Calculated properties

r²SCAN+U predicts that BaSrNiF6 (space group No. 163) has an average spin moment per Ni atom including induced moments of 2 μ_B. r²SCAN+U+rVV10 gives SrPbMn2Cl8 (space group No. 119) a magnetic moment of 0.00 Bohr magnetons per atom. r²SCAN+U predicts that NaLa2FeO6 (space group No. 14) has a ΔH_f of -2.66 eV atom⁻¹. r²SCAN with HSE06 band edges gives a crystalline Hf3WC4 electrode on HfO2 (remark: a learned potential made the glass; doubtful) a p-SBH of 3.775 eV. r²SCAN predicts that Ti7S12 (space group No. 2) has a stiffness matrix element C45 of -0.7 GPa, a stiffness matrix element C46 of -0.1 GPa and a stiffness matrix element C56 of 0.5 GPa. HSE gives C3H6MnN4O4 (space group No. 29) a calculated band gap of 4.77 eV. r²SCAN predicts that Na6ZnS4 (space group No. 186) has a conduction-band effective mass parallel to the ab plane of 0.29 mₑ and an electron effective mass m_e* along the c direction of 0.36 mₑ. rigid-ion Morse (force field) gives BaSr2CaO4 (space group No. 123) a B_0 of 74 GPa. r²SCAN gives ZrV2N (space group No. 65) (10 GPa) an average volume per atom of 12.7 Å^3/atom. r²SCAN predicts that tin-119 Mössbauer spectra of Ti3V3Sn2 (space group No. 155) has a tin isomer shift referenced to SnO2 or CaSnO3 of 1.47 mm/s and a tin electric field gradient (EFG) asymmetry parameter of 0.00. r²SCAN+rVV10 gives Y3Sb2Se (space group No. 164) an unscreened Drude plasma energy of 3.68 eV, a minimum unscreened ħω_p over polarizations of 3.11 eV, a lowest bulk plasmon energy of 15.34 eV, a solar energy absorption of an opaque layer of 62 %, a luminous transmittance T_lum for a 10 nm thin film of 41 % and a width of the photon-energy range with hyperbolic dispersion of 0.00 eV. r²SCAN gives Sm6Fe2Ga (space group No. 71) a density of 7.49 g/cm^3 and a total density of states (TDOS) at E_F of 0.84 per eV per atom.